DFT results

r2SCAN+rVV10 run on Nd3S2Br5 in Pnma (remark: 4f moments left out) finished: magnetic moment per atom = 0.00 μ_B/atom
r2SCAN+U run on K₂CdFeO₄ in I-4 finished: magnetic moment per atom = 0.00 μ_B/atom
r2SCAN+rVV10 run on BaCeN₂ in P6₃/mmc finished: magnetic moment per atom = 0.00 μ_B/atom
r2SCAN run on ScTi2NiO6 in R3 finished: magnetic moment per atom = 0.10 μ_B/atom